Computed values

Compound  Symmetry  Functional  Result
MnCo6  R-3, #148  r2SCAN  unit cell volume (hexagonal axes, Z = 3) 236.2 Å³
wurtzite indium monoarsenide  P6_3mc, #186  GFN1-xTB (tight binding)  unit cell volume 112.4 Å³; number of atoms in the cell 4
Pd2Pt5Au3Ag  Cm  r2SCAN  unit cell volume 351.6 Å³; number of formula units Z 2
CsCaUI6  P-31c  r2SCAN+U  unit cell volume 974.7 Å³; number of formula units Z 2; volume per atom 54.15 Å³
GaAlWO6  P-31c, #163  PBEsol  unit cell volume 178.5 Å³; number of formula units Z 2
Cu2ScN2I  I-4m2  PBE  unit cell volume 176.5 Å³; number of formula units Z 2; volume per atom 14.71 Å³
CuTe2Cl  P21/c  SevenNet-l3i5+D3(BJ) (machine-learned potential)  unit cell volume 411.3 Å³; number of atoms in the cell 16
HfSnO4  I4_1md, #109  MACE-MPA-0 (machine-learned potential)  unit cell volume 305.2 Å³; number of formula units Z 4
La3Fe2Sb6  Cmme  r2SCAN  unit cell volume 1206 Å³; number of atoms in the cell 44
iron ditelluride (FeTe2)  Pa-3, #205  r2SCAN  unit cell volume (12 atoms) 296.4 Å³
Zr6H7  R3m, #160  LDA  unit cell volume (hexagonal axes, Z = 3) 463.3 Å³
fcc elemental rhodium  -  r2SCAN  unit cell volume 55.06 Å³; number of atoms in the cell 4
HfCuZn6  P4/mmm, #123  r2SCAN+rVV10  unit cell volume 114.7 Å³; number of formula units Z 1
diamond cubic Si  Fd-3m  BLYP  unit cell volume (8 atoms) 173.4 Å³; volume per atom 21.67 Å³
TaMo4  P-1, #2  PBEsol  unit cell volume 78.63 Å³; number of atoms in the cell 5; volume per atom 15.73 Å³
LuGa2  P6/mmm, #191  r2SCAN  unit cell volume 58.92 Å³; number of formula units Z 1